When hexagonal AgPSr (P63/mmc, hexagonal) is calculated with r2SCAN shifted to the HSE06 gap, the static index of refraction (electronic only) is 3.22, the ion-clamped dielectric constant is 10.4, the n at 589 nm is 3.76, the long-wavelength birefringence is 0.534, the birefringence at 589 nm is 0.562 and the direct-transition absorption onset at α = 1 × 10⁴ cm⁻¹ is 0.93 eV.
When tetragonal B2Mn5Sc2Ta (P4/mbm, tetragonal) is calculated with DFT (r2SCAN), the Bader partial charge averaged over Sc sites is 1.49 e, the Bader partial charge averaged over Ta sites is 0.17 e, the Bader partial charge averaged over Mn sites is -0.17 e and the Bader partial charge averaged over B sites is -1.15 e.